{"formula": "Ga4BaO7", "sg": "C2/c", "case": "nitrogen replacing oxygen (site 3 of 4), 1/14 substitution", "xc": "PBEsol+D3", "remark": "doubtful: it includes the strain energy of another functional's geometry", "substitution energy [eV]": 4.53}
{"formula": "FeMnCs2C6N6", "sg": "I4/mmm", "case": "phosphorus replacing carbon, 1/12 substitution", "xc": "PET-OMat-S (machine-learned potential)", "substitution energy [eV]": 1.51}
{"formula": "Ga6NiCa", "sg": "P4/mmm", "case": "aluminum replacing gallium (9-fold site), 1/24 substitution", "xc": "HSE06", "substitution energy [eV]": -0.15}
{"formula": "BaCaPtAl", "sg": "R3m", "case": "K substituting for Ba, 1 in 7", "xc": "HSE06", "substitution energy [eV]": 0.65}
{"formula": "delta-Cr", "case": "substitutional hafnium atom (14-fold site), 1/32 substitution", "xc": "r2SCAN", "substitution energy [eV]": 1.48}
{"formula": "HfPtSi", "sg": "Pnma", "case": "Zr substituting for Hf, 1 in 8", "xc": "vdW-DF3-opt1", "remark": "doubtful: it includes the strain energy of another functional's geometry", "substitution energy [eV]": -0.21}
{"formula": "Ag3SbS2Se2", "sg": "C2", "case": "arsenic replacing sulfur, 1/8 substitution", "xc": "PET-MAD-S 1.6+D3(BJ) (machine-learned potential)", "substitution energy [eV]": 1.34}
{"formula": "MgPb7Se8", "sg": "P-1", "case": "In substituting for Pb (site 3 of 4), 1 in 14", "xc": "r2SCAN", "substitution energy [eV]": 0.57}
{"formula": "Hf4C2AsTe", "sg": "P-6m2", "case": "titanium replacing hafnium (site 1 of 2), 1/16 substitution", "xc": "HSE06", "substitution energy [eV]": 0.37}
{"formula": "AgPdZr", "sg": "P4/nmm", "case": "vanadium replacing zirconium, 1/8 substitution", "xc": "SOGGA", "substitution energy [eV]": 1.06}
{"formula": "wolframite-type TaInO4", "case": "niobium replacing tantalum, 1/4 substitution", "xc": "HSE06", "remark": "doubtful", "substitution energy [eV]": 0.71}
{"formula": "In4Al3P3As4", "sg": "Cm", "case": "Hg substituting for Al (site 2 of 3), 1 in 9", "xc": "HSE06", "substitution energy [eV]": 2.24}
{"formula": "LaYBi2", "sg": "R-3m", "case": "Ge substituting for Bi, 1 in 14", "xc": "TM", "remark": "doubtful: it includes the strain energy of another functional's geometry", "substitution energy [eV]": 0.69}
{"formula": "SnSi6CGe6", "sg": "Cm", "case": "arsenic replacing germanium (site 6 of 6), 1/18 substitution", "xc": "PET-OMat-S (machine-learned potential)", "substitution energy [eV]": -0.17}
{"formula": "InGa2AlP4", "sg": "P3m1", "case": "Pb substituting for In, 1 in 4", "xc": "PBEsol", "substitution energy [eV]": 1.63}
{"formula": "PdGeS3", "case": "Fe substituting for Pd in a sheet, 1 in 4", "xc": "PBEsol", "remark": "doubtful: a reported test of magnetic order or of stability may not show what is said of it", "substitution energy [eV]": -0.25}
{"formula": "Sc5GeS5", "sg": "C2/m", "case": "nitrogen replacing sulfur (site 2 of 3), 1/20 substitution", "xc": "LDA", "remark": "doubtful: it includes the strain energy of another functional's geometry", "substitution energy [eV]": 1.20}
{"formula": "SnPb2Se2Te", "sg": "P3m1", "case": "antimony replacing tin, 1/4 substitution", "xc": "LDA", "remark": "doubtful: it includes the strain energy of another functional's geometry", "substitution energy [eV]": 0.93}
{"formula": "CuYOSe", "sg": "P4/nmm", "case": "palladium replacing copper, 1/8 substitution", "xc": "vdW-DF3-opt1", "remark": "doubtful: it includes the strain energy of another functional's geometry", "substitution energy [eV]": 0.42}
{"formula": "Hf3Zr3AuSb2", "sg": "P31m", "case": "As substituting for Sb, 1 in 6", "xc": "PBEsol", "substitution energy [eV]": -0.54}
{"formula": "Si6C5Ge", "sg": "C222", "case": "boron replacing carbon (site 3 of 3), 1/20 substitution", "xc": "HSE06", "remark": "doubtful: it includes the strain energy of another functional's geometry", "substitution energy [eV]": 0.96}